Computed values

rocksalt lanthanum phosphide (space group Fm-3m), Zr_La, at the allowed chemical potentials that minimize its formation energy
functional: r2SCAN+rVV10 with HSE06 band edges
E_form (EF at midgap): 0.23 eV

beta-thorium(IV) chloride, Th_i, at the allowed chemical potentials that minimize its formation energy
functional: r2SCAN+rVV10 with HSE06 band edges
remark: From another starting structure this defect rearranged the whole cell, so a lower form exists, its energies are upper limits, and its levels may be wrong
E_form (EF at midgap): -1.73 eV

orpiment (diarsenic trisulfide), Cr_As, Wyckoff position 4e (0.38, 0.18, 0.01), at the chemical potential limit most favorable to the defect
functional: r2SCAN+rVV10 with HSE06 band edges
E_form (EF at midgap): 1.72 eV

dolomite-type MgSn(BO3)2, H_i, at the allowed chemical potentials that minimize its formation energy
functional: r2SCAN with HSE06 band edges
E_form (EF at midgap): 1.07 eV

cuspidine (Ca4Si2O7F2), V_Ca, Wyckoff position 4e (0.33, 0.14, 0.92), at the chemical potential limit most favorable to the defect
functional: r2SCAN with HSE06 band edges
remark: further charges may be stable
E_form (EF at midgap): 0.50 eV

zircon lutetium orthovanadate, Lu_i, at the allowed chemical potentials that minimize its formation energy
functional: r2SCAN with HSE06 band edges
remark: further charges may be stable
E_form (EF at midgap): 1.34 eV

GaAl3O6 (space group P-1), H_i, at the allowed chemical potentials that minimize its formation energy
functional: r2SCAN with HSE06 band edges
E_form (EF at midgap): 1.03 eV

AgBi3O2(PO4)2 (space group P1), Sn_Bi, Wyckoff position 1a at (0.18, 0.59, 0.07), chemical potentials set by the host's decomposition phases
functional: r2SCAN with HSE06 band edges
E_form (EF at midgap): 2.01 eV